First-principles data

compound; symmetry; system; theory; component of the lattice thermal conductivity tensor along c at 100 K (DFT-HSE06, BTE) [W/mK]
CuPt-ordered GaAlAs2; R3m; temperature: 100; DFT-HSE06; 178.80